WZrS4 [P-6m2] by rev-vdW-DF2 → cell volume (Z = 1) 119.5 Å³
Nb3Fe3Be2B [P-62m, No. 189] by r²SCAN → cell volume 105.9 Å³, number of atoms in the cell 9, volume per atom 11.77 Å³
Mo4GaSiC2 [P-6m2, No. 187] by r2SCAN-L → cell volume 105.5 Å³, number of atoms in the cell 8
Cu2AgAl3 [P4/mmm, No. 123] by r²SCAN → cell volume (Z = 1) 85.29 Å³, volume per atom 14.21 Å³
Ti2Ge [P-62m] by PBEsol → cell volume 142.8 Å³, number of atoms in the cell 9, volume per atom 15.87 Å³
VHfS4 [P-6m2, No. 187] by HSE06+D3(BJ) → cell volume (6 atoms) 112.9 Å³, volume per atom 18.82 Å³
Rh2Cu [I4/mmm, No. 139] by r²SCAN → cell volume 78.75 Å³, number of formula units Z 2
LiSr2CuO4 [P4/mmm] by PBEsol → cell volume 103.7 Å³, number of formula units Z 1, volume per atom 12.96 Å³